| Formula | Space group | Case | Theory | Remark | Result |
|---|---|---|---|---|---|
| BaHgPH | P4/nmm | - | r2SCAN | - | softest optical mode frequency at q = 0 (negative if unstable) 34.24 cm-1 |
| YGaAl2 | Cmcm | - | r2SCAN | - | mean ε2 over 800–2500 nm (interband only, no Drude term) 32 |
| CrCo2 | Pnma | on the lattice of CrRh2 | MACE-MPA-0 (machine-learned potential) | - | K0 41 GPa |
| monoclinic InNaGeSe4 | P21 | - | r²SCAN+rVV10 | - | E_f -0.67 eV per atom |
| orthorhombic AgLi3Cl4 | Pmn21 | - | r2SCAN | - | shortest Li–Cl bond length 2.36 Å; shortest Ag–Cl bond length 2.59 Å |
| hexagonal Bi2Ga | P6/mmm | - | r²SCAN+rVV10 | - | real relative permittivity (n² − k²) at 633 nm -22; imaginary part of the relative permittivity at 633 nm 14 |
| monoclinic LiTiHAs2O8 | Pc | temperature: 300 | Boltzmann equation in PET-MAD, on a structure that the potential relaxed and DFT didn't | - | isotropic average of the lattice thermal conductivity κl at 300 K from MLP-based BTE calculations 1.91 W/mK; κph at 300 K along the most thermally conductive direction, from the BTE using a machine learning potential (MLP) 2.21 W/mK; phonon thermal conductivity κph in the direction where it is lowest, from the Boltzmann equation with an ML potential at 300 K 1.70 W/mK; MLIP-based Boltzmann-transport lattice thermal conductivity anisotropy (highest/lowest direction) at 300 K 1.30; isotopically pure mean κL at 300 K (MLIP, BTE) 1.92 W/mK; average fractional linewidth Γ/ω at T = 300 K from the phonon BTE with an ML potential 4.60 % |
| tetragonal Hf2La2O5S2 | I4/mmm | at T = 300 K | r2SCAN | - | third- to second-order force ratio F3/F2 in percent at classical thermal displacements 15; four-phonon share of heat-carrying phonon scattering in per cent 5; coherence contribution to lattice thermal conductivity in percent 3 |
| monoclinic AgSeF5 | Cc | - | r2SCAN | - | slope of Eg versus pressure 180 meV/GPa; calculated dE_g/d ln V -2.69 eV; calculated volume deformation potential of the minimum direct band gap -2.69 eV; inverse volume compressibility 15.0 GPa |
| B8O | Pm | at 300 K | r2SCAN | - | third- to second-order force ratio F3/F2 in percent at classical thermal displacements 11; four-phonon share of heat-carrying phonon scattering in per cent 1; coherence contribution to lattice thermal conductivity in percent 0.00 |
| ZnInAlTe4 | I-4 | at 300 K | r²SCAN+rVV10 | - | grain-interior phonon thermal conductivity parallel to a at 100 nm grain size 2.3 W/mK; lattice contribution to the thermal conductivity along b within one grain of size 100 nm 2.3 W/mK; lattice contribution to the thermal conductivity along c within one grain of size 100 nm 2.7 W/mK |
| AgGaO2 | Pna21 | +1% biaxial strain in the (100) plane | PBEsol | - | median energy of optical transitions 4.088 eV; total energy per atom referenced to zero strain 1.226 meV atom⁻¹; mean biaxial stress (tension positive) 1.571 GPa |
| beryllium sitting on gallium or indium sites where the In0.25Ga0.75As layer meets the underlying GaAs(001) | - | 1.56×10¹⁴/cm² | HSE06 | - | site energy when replacing gallium in the interior of GaAs, with the main interface site taken as zero 0.09 eV; E(Ga site, 1st atomic layer of GaAs) − E(main interface site) 0.04 eV; substitutional impurity energy on the gallium site in the second atomic plane of In0.25Ga0.75As, referenced to the principal interface site 0.00 eV; site energy when replacing gallium in the interior of In0.25Ga0.75As, with the main interface site taken as zero 0.00 eV |
| monoclinic ScYSrTe4 | P2/m | - | PET-OMAD-S (machine-learned potential) | - | softest optical mode frequency at q = 0 (negative if unstable) 46.57 cm-1 |
| monoclinic Sn4PdCa23O32 (100) surface | P2/m | - | r2SCAN | - | E_surf 0.75 J/m² |
| PbN2Br2 | C2/m | - | r²SCAN+rVV10 | - | E_f -0.61 eV per atom |
| BiSe2 | C2/m | - | HSE06+D3 | - | volume 25.7 Å³/atom |
| trigonal Zn7MgO8 | P3m1 | small hole polaron | r2SCAN | no self-trapped carrier was found | trapping energy E_trap 0.00 eV |
| Ba2CrCl6 | P21/c | - | HSE06 | - | calculated smallest direct gap 3.44 eV |
| orthorhombic GaHf3N | Cmcm | - | HSE06, intrinsic part, bands filled at 300 K | - | intrinsic spin Hall conductivity calculated with HSE06 -258 ħ/e S/cm; SHC for spin along the spin-current direction (HSE06) 64 ħ/e S/cm |
| a-La0.8Be0.2O1.4/4H-SiC interface | - | - | dielectric-dependent PBE0 | a learned potential made the glass | calculated gate dielectric bandgap 5.236 eV |
| tetragonal Co3Fe2 | I4/mmm | - | r2SCAN | - | crystal density 8.48 g/cc; energy relative to competing phases 0 meV atom⁻¹; cohesive energy Ec 4.88 eV per atom; DOS at the Fermi level 0.42 per eV per atom |
| monoclinic NiCs2As2 | C2/c | - | HSE06 | - | calculated maximum gap around the Fermi energy 1.592 eV; calculated occupied-unoccupied gap 1.592 eV |
| monoclinic Zn2Ag4La3 | C2/m | - | r2SCAN | - | 3d-projected electron count per Zn site in the occupied bands 10; occupied Zn 3d band centre relative to EF -7.36 eV |
| hexagonal Ca3SiO5 | P63mc | - | r2SCAN | - | r2SCAN band gap without spin-orbit coupling 3.37 eV |
| tetragonal PdNiSrP2 | I-4m2 | - | r2SCAN | - | bare plasma frequency ωpl 4.62 eV; root mean square (RMS) electron velocity on the Fermi surface 5.67 ×10⁵ m/s; λ × ρ0 13.2 ×10⁻¹⁶ Ω m²; lowest free-carrier plasma energy 4.22 eV; largest principal value of ωp 5.34 eV; ρλ product along the best axis 10.5 ×10⁻¹⁶ Ω m² |
| orthorhombic NiBeMg5Se8 | Immm | - | HSE06 | - | E_f -0.98 eV per atom |
| monoclinic AgBS2 | C2/c | - | LDA | - | softest optical mode frequency at q = 0 (negative if unstable) 20.84 cm-1 |
| tetragonal Sn2Zn2Ba | I4/mmm | - | r2SCAN | - | L* 80; a* -3; color parameter b* -2; C* 4 |
| MnPt2Se6 | C2/m | - | HSE06 | - | calculated electronic band gap of a single layer 0.95 eV |
| ZnIn5 | I4/mcm | - | Meep, on r²SCAN | - | 248 nm extinction ratio as a wire-grid polarizer 12.9 dB; 248 nm transmittance as a wire-grid polarizer 48 % |
| orthorhombic MoRb2S4 | Pnma | - | r²SCAN+SOC | - | VB spin splitting 0.00 meV; valence-band spin-splitting strength αv 0.00 eV Å; spin-orbit-induced spin splitting in the conduction band 0.00 meV; conduction band spin splitting parameter αc 0.00 eV Å |